| crystal | space group | case | expt. | functional | remark | result |
|---|---|---|---|---|---|---|
| YBiO4 | P2/c | Cl atom occupying an O lattice site (Cl_O), 4g (0.24, 0.06, 0.57) | - | r2SCAN with HSE06 band edges | - | donor ionization energy (1+/0) 0.01 eV |
| YB3O6 (yttrium metaborate) | Ibam | native B interstitial (B_i) | - | HSE | - | E_c − ε(3+/1+) 3.68 eV |
| B-tantalum(V) oxide | - | Y atom occupying a Ta lattice site (Y_Ta) | - | r2SCAN with HSE06 band edges | further charges may be stable | E_c − ε(1-/2-) 3.51 eV |
| zinc-blende GaAs | F-43m | Sn on Ga's site | GaAs (F-43m): defect level below the conduction band 0.006 eV (for Sn, simple donor) | r2SCAN with HSE06 band edges | further charges may be stable | donor ionization energy (1+/0) 0.01 eV |